Calculated properties

TASK gives cubic ZnO (zinc oxide) [No. 216] a calculated excess of the least direct gap over the band gap in TASK of 0.00 eV.
TASK gives CuHg2InS4 [Pmn21] a calculated excess of the least direct gap over the band gap in TASK of 0.00 eV.
TASK gives hexagonal GaAlTeSe [No. 186] a calculated excess of the least direct gap over the band gap in TASK of 0.49 eV.